DFT results

HfNb3 [Immm] by r2SCAN meta-GGA -> formation energy 0.0 eV per atom
monoclinic CrSnF4 [C2/c, monoclinic] by r²SCAN+U -> formation energy -2.6 eV per atom
orthorhombic Y2Ni2S5 [Cmcm, orthorhombic] by r²SCAN+rVV10 -> formation energy -1.5 eV per atom
hexagonal TiRuC [P-62m, hexagonal] by r2SCAN meta-GGA -> formation energy -0.3 eV per atom
cubic Ba2SrSeO6 [Fm-3m, cubic] by r2SCAN meta-GGA -> formation energy -2.3 eV per atom
rhombohedral HgBiAs [R3m, rhombohedral] by r2SCAN meta-GGA (remark: doubtful: it relaxed to a cell whose proportions differ from the given one's by over 8%) -> formation energy 0.1 eV per atom
Ba2Pt6GeSi [C2/m] by r2SCAN meta-GGA -> formation energy -0.8 eV per atom
monoclinic Ti3NbAl2Ru6 [C2/m, monoclinic] by BLYP (remark: doubtful: it includes the strain energy of another functional's geometry) -> formation energy -0.7 eV per atom
orthorhombic CdPbAsSb [I2_12_12_1, orthorhombic] by AM05 -> formation energy 0.1 eV per atom
hexagonal FeSn2 [P6_222, hexagonal] by r2SCAN meta-GGA -> formation energy 0.2 eV per atom
orthorhombic Cu3TaSe2Te2 [Cmm2, orthorhombic] by PET-OMAD-S (machine-learned potential) -> formation energy -0.3 eV per atom
Ag5CuS3 [C2/m] by r2SCAN meta-GGA -> formation energy -0.1 eV per atom
orthorhombic TlBr3 [Cccm, orthorhombic] by r2SCAN meta-GGA -> formation energy -0.6 eV per atom [measured: TlBr3 (phase not stated): formation enthalpy -250 kJ/mol, or -0.648 eV/atom (298.15 K)]
Pt3S2Se2Te2 [C2/m] by PET-MAD-S 1.6 (machine-learned potential) (remark: doubtful: it relaxed to a cell whose proportions differ from the given one's by over 8%) -> formation energy -0.4 eV per atom
tetragonal RbIr4Al3Sb [P4/nmm, tetragonal] by r²SCAN+rVV10 -> formation energy -0.8 eV per atom
monoclinic Cu3YAl2O6 [C2/m, monoclinic] by MACE-MPA-0 (machine-learned potential) -> formation energy -2.2 eV per atom